First-principles data

crystal & space group & method & remark & result \\
\hline
CaGeSe$_{2}$ & R$\bar{3}$m, #166 & DFT (PBEsol) & - & Γ-point frequency of the computational cell's topmost phonon branch 228.6 cm-1 \\
ordered Rb$_{0.5}$K$_{0.5}$AuC$_{2}$ & I4/mmm & PET-OMat-S+D3(BJ) (machine-learned potential) & - & Γ-point frequency of the computational cell's topmost phonon branch 1988 cm-1; enthalpy of mixing ΔH$_{mix}$ from the P4/mmm end members KAuC$_{2}$ and RbAuC$_{2}$ 5.111 meV atom⁻¹ \\
Ag$_{2}$BaS$_{3}$SeSi & Cmm2, #35 & MACE-MPA-0 (machine-learned potential) & - & Γ-point frequency of the computational cell's topmost phonon branch 488.0 cm-1; energy relative to the Cm ordering 1.239 meV atom⁻¹ \\
O$_{4}$PtRu & Cmmm, #65 & SevenNet-0 (machine-learned potential) & - & Γ-point frequency of the computational cell's topmost phonon branch 646.8 cm-1 \\
Ba$_{2}$Ga$_{4}$Se$_{7}$Te & Pm, #6 & hybrid DFT (HSE06) & - & Γ-point frequency of the computational cell's topmost phonon branch 288.3 cm-1; enthalpy of mixing ΔH$_{mix}$ from the Cccm end members BaGa$_{2}$Te$_{4}$ and BaGa$_{2}$Se$_{4}$ 7.129 meV atom⁻¹ \\
Cd$_{3}$FeSe$_{4}$ & P$\bar{4}$2m, #111 & DFT (r2SCAN) & doubtful: this method may have relaxed the cell to another structure than the given one & Γ-point frequency of the computational cell's topmost phonon branch 231.7 cm-1 \\
MgBeZnTe3 & Imm2 & HSE12s & - & Γ-point frequency of the computational cell's topmost phonon branch 459.5 cm-1 \\
Ag$_{2}$C$_{3}$Cs$_{2}$Si & Pmm2, #25 & DFT (r2SCAN) & - & Γ-point frequency of the computational cell's topmost phonon branch 2005 cm-1 \\
S$_{4}$ScY & P$\bar{1}$, #2 & DFT (r2SCAN) & - & Γ-point frequency of the computational cell's topmost phonon branch 523.6 cm-1; enthalpy of mixing ΔH$_{mix}$ from the C2/m end members YS$_{2}$ and ScS$_{2}$ 14.17 meV atom⁻¹ \\